DFT results

Al<sub>3</sub>NiAgIr in P4mm, tetragonal by PBE -> volume of the unit cell 85.29 Å³, number of atoms in the cell 6, volume per atom 14.21 Å³
Nb<sub>3</sub>TiO<sub>6</sub> in R-3, rhombohedral by HSE06 -> volume of the unit cell (hexagonal axes) 776.4 Å³, number of formula units Z 6, volume per atom 12.94 Å³
Fe<sub>9</sub>O<sub>15</sub>H<sub>4</sub>Br in P1, triclinic by r²SCAN+U+rVV10 -> volume of the unit cell (29 atoms) 335.2 Å³
Cs2AgInCl6 double perovskite in Fm-3m by revPBE+D3(BJ) -> volume of the unit cell 1186 Å³, number of atoms in the cell 40
Hf(CN2)2 in Pn-3m by r²SCAN -> volume of the unit cell 411.3 Å³, number of atoms in the cell 14, volume per atom 29.38 Å³
YLaSb in P4/nmm, tetragonal by r²SCAN+SOC -> volume of the unit cell 188.5 Å³, number of atoms in the cell 6
Ca<sub>5</sub>Fe<sub>2</sub>C<sub>8</sub>O<sub>24</sub> in P1, triclinic by r²SCAN -> volume of the unit cell 454.4 Å³, number of formula units Z 1
AlLaGe in I4<sub>1</sub>md, tetragonal by PBEsol -> volume of the unit cell (12 atoms) 273.7 Å³
WNbSi<sub>4</sub> in Cmmm, orthorhombic by PET-OMat-S (machine-learned potential) -> volume of the unit cell 170.6 Å³, number of atoms in the cell 12
tetragonal CsPb2Br5 in I4/mcm by PBE -> volume of the unit cell 1189 Å³, number of formula units Z 4, volume per atom 37.16 Å³
Pd2PtSn4 in C2/m by MACE-MPA-0 (machine-learned potential) -> volume of the unit cell 304.6 Å³, number of atoms in the cell 14
GaCe<sub>2</sub>Sb<sub>4</sub>As in I4mm, tetragonal by r²SCAN -> volume of the unit cell (Z = 2) 395.8 Å³
TaV2C in P63/mmc by MACE-MPA-0 (machine-learned potential) -> volume of the unit cell (8 atoms) 102.5 Å³
B2 BePd by PBEsol -> volume of the unit cell (2 atoms) 21.93 Å³, volume per atom 10.96 Å³
HfZrGeS<sub>6</sub> in P3m1, trigonal by rVV10 -> volume of the unit cell (9 atoms) 198.0 Å³
Li2MgSnSe4 in I-42m by r²SCAN+rVV10 -> volume of the unit cell (Z = 2) 402.6 Å³, volume per atom 25.16 Å³
AlCuGeTe<sub>4</sub> in I-4, tetragonal by r²SCAN+rVV10 -> volume of the unit cell 407.3 Å³, number of formula units Z 2
Cu<sub>2</sub>AgPSe<sub>4</sub> in Pmn2<sub>1</sub>, orthorhombic by r²SCAN -> volume of the unit cell 348.5 Å³, number of formula units Z 2
Al<sub>12</sub>Hf<sub>3</sub>Sc in P4mm, tetragonal by MACE-MPA-0 (machine-learned potential) -> volume of the unit cell 271.9 Å³, number of atoms in the cell 16
Na<sub>3</sub>F<sub>2</sub>Cl in P-3m1, trigonal by PBEsol -> volume of the unit cell (6 atoms) 92.04 Å³
PtMn<sub>3</sub> in P6<sub>3</sub>/mmc, hexagonal by r²SCAN -> volume of the unit cell (8 atoms) 116.4 Å³, volume per atom 14.55 Å³
GaAgTe<sub>2</sub> in I-42d, tetragonal by PBEsol -> volume of the unit cell (16 atoms) 477.3 Å³
SnInCu in P4<sub>2</sub>/mmc, tetragonal by PBEsol -> volume of the unit cell 126.2 Å³, number of formula units Z 2, volume per atom 21.03 Å³
Pd<sub>2</sub>Zr<sub>3</sub>Si<sub>4</sub> in C2/m, monoclinic by PET-OMat-S (machine-learned potential) -> volume of the unit cell 303.7 Å³, number of atoms in the cell 18